Cd4Sb3As (space group Pc)
functional: r²SCAN+rVV10
calculated density: 6.73 g/cc
decomposition energy ΔEd (compound minus competing phases): 5 meV per atom
E_coh: 2.19 eV per atom

Fe5Al2Ge (space group P4/nmm, #129)
functional: r2SCAN meta-GGA
calculated density: 6.72 g/cc
decomposition energy ΔEd (compound minus competing phases): 124 meV per atom
E_coh: 4.36 eV per atom
total DOS at the Fermi energy: 0.79 per eV per atom

amorphous tin gallium indium oxide (Sn0.54Ga0.3In0.16O1.77)
functional: r²SCAN+rVV10
remark: a learned potential made the glass
mass density (ρ): 6.335 g/cc
E-modulus: 127.079 GPa
average cation coordination number: 5.547
average bond length: 2.043 angstrom
energy of formation from the elements: -1.819 eV per atom

SrTiSb (space group I4/mmm)
functional: r2SCAN meta-GGA
remark: doubtful: a missing or small moment may come from starting with too little spin, or none
calculated density: 5.140 g/cc
average nearest-neighbor distance ⟨dNN⟩: 3.028 angstrom
lattice parameter a: 4.382 angstrom
c lattice constant: 17.31 angstrom
average nearest-neighbor distance at the 8-coordinate Ti site: 3.006 angstrom

W2Ru2GeSi7 (space group P4mm, #99)
functional: r2SCAN meta-GGA
calculated density: 8.658 g/cc
average nearest-neighbor distance ⟨dNN⟩: 2.510 angstrom
lattice parameter a: 3.233 angstrom
c lattice constant: 15.39 angstrom
average nearest-neighbor distance at the 10-coordinate Ru site: 2.581 angstrom

Ca2SnO4 (space group Cmce, #64)
functional: r2SCAN meta-GGA
calculated density: 4.60 g/cc

SnSF2 (space group P-1, #2)
functional: r²SCAN+rVV10
calculated density: 3.99 g/cc
decomposition energy ΔEd (compound minus competing phases): 28 meV per atom
E_coh: 3.95 eV per atom

Sr3Ga8 (space group Immm)
functional: r2SCAN meta-GGA
calculated density: 5.31 g/cc
decomposition energy ΔEd (compound minus competing phases): 3 meV per atom
E_coh: 3.10 eV per atom
total DOS at the Fermi energy: 0.30 per eV per atom

Mg4RhPd2Ag (space group R-3m, #166)
functional: r2SCAN meta-GGA
calculated density: 6.805 g/cc
average nearest-neighbor distance ⟨dNN⟩: 2.688 angstrom
lattice parameter a: 4.478 angstrom
c lattice constant: 21.96 angstrom
average nearest-neighbor distance at the 14-coordinate Pd site: 2.926 angstrom

Ba6Cm2Mo3O18 (space group P-1)
functional: r²SCAN+U
calculated density: 7.02 g/cc
decomposition energy ΔEd (compound minus competing phases): 18 meV per atom

CoMoN3 (space group R-3, #148)
functional: r²SCAN+rVV10
calculated density: 6.79 g/cc
decomposition energy ΔEd (compound minus competing phases): 306 meV per atom
E_coh: 5.11 eV per atom
total DOS at the Fermi energy: 0.14 per eV per atom

HfFe amorphous alloy (atomic ratio Hf:Fe = 80:20)
functional: r2SCAN meta-GGA
remark: a learned potential made the glass
mass density (ρ): 12.8 g/cc